First-principles data

formula & symmetry & functional & result \\
\hline
zinc orthotellurate & P2$_{1}$/c, monoclinic & r²SCAN & field gradient Vzz (Te) -4.05 ×10²¹ V/m²; field gradient's asymmetry (Te) 0.41 \\
SiP$_{2}$Se$_{6}$ & R3, rhombohedral & r2SCAN+rVV10 & field gradient Vzz (Si) -0.19 ×10²¹ V/m²; field gradient's asymmetry (Si) 0.00 \\
scandium palladium gallium germanide (Sc$_{3}$PdGa$_{3}$Ge$_{2}$) & P-62m, hexagonal & r²SCAN & field gradient Vzz (Sc) -0.67 ×10²¹ V/m²; field gradient's asymmetry (Sc) 0.11; quadrupole coupling size (Sc) 3.57 MHz; highest NQR line (Sc) 0.764 MHz; field gradient Vzz (Pd) -0.21 ×10²¹ V/m²; field gradient's asymmetry (Pd) 0.00 \\
potassium thallium mercury fluoride (KTlHgF$_{6}$) & P312, trigonal & r²SCAN & field gradient Vzz (K) 0.27 ×10²¹ V/m²; field gradient's asymmetry (K) 0.00; quadrupole coupling size (K) 0.398 MHz; highest NQR line (K) 0.199 MHz; field gradient Vzz (Tl) 11.7 ×10²¹ V/m²; field gradient's asymmetry (Tl) 0.00 \\